Computed values

Nb2VZrN4 [Pmm2]; r2SCAN meta-GGA; unit cell volume (Z = 1) 84.08 Å³
antiperovskite CuFe3N; DFT-LDA; unit cell volume (5 atoms) 48.01 Å³